Ti2CSn MAX phase (space group P63/mmc) by PET-OMat-S (machine-learned potential) => conventional cell volume 120.5 Å³, number of atoms in the cell 8, volume per atom 15.06 Å³
tetragonal Na₂ClI (space group I4̄2d, no. 122) by DFT (PBEsol) => conventional cell volume 572.8 Å³, number of formula units Z 4
CoNi (space group P4/nmm) by mBEEF => conventional cell volume (4 atoms) 42.44 Å³
tetragonal Ta₇Ni (space group I4/mmm, no. 139) by DFT (PBEsol) => conventional cell volume (16 atoms) 268.8 Å³
Li (space group Im-3m) by MEAM (force field) => conventional cell volume (2 atoms) 44.08 Å³
hexagonal Sc₃Nb₂Bi₃ (space group P6₃/mcm, no. 193) by r2SCAN+rVV10 => conventional cell volume (Z = 2) 360.5 Å³
rhombohedral Al₂AsSb (space group R3m, no. 160) by DFT (PBEsol) => conventional cell volume (hexagonal axes) 311.0 Å³, number of formula units Z 3, volume per atom 25.92 Å³
monoclinic SrSeO₄ (space group P2₁/c, no. 14) by DFT-LDA => conventional cell volume (24 atoms) 329.3 Å³
monoclinic HfTi₂Ni₂Pd₂As₄ (space group Pm, no. 6) by r2SCAN meta-GGA => conventional cell volume (Z = 1) 176.0 Å³
rhombohedral Zn₂SnGeO₆ (space group R3, no. 146) by DFT (PBE) => conventional cell volume (hexagonal axes) 325.3 Å³, number of atoms in the cell 30
trigonal Bi₁₃As₂ (space group P3̄m1, no. 164) by r2SCAN+rVV10 => conventional cell volume 491.1 Å³, number of formula units Z 1
trigonal CsTlUCl₆ (space group P3̄1c, no. 163) by r2SCAN+U => conventional cell volume (18 atoms) 657.9 Å³
tetragonal Sr₃Ru₂O₇ by DFT (PBEsol) => conventional cell volume 307.9 Å³, number of formula units Z 2
chalcopyrite CdGeP₂ by DFT-LDA => conventional cell volume (16 atoms) 345.3 Å³, volume per atom 21.58 Å³
Ti3P-type Nb3Si (space group P42/n) by DFT (PBEsol) => conventional cell volume (32 atoms) 532.2 Å³
triclinic HfZrGeSiO₈ (space group P1̄, no. 2) by DFT-LDA => conventional cell volume 124.7 Å³, number of formula units Z 1, volume per atom 10.39 Å³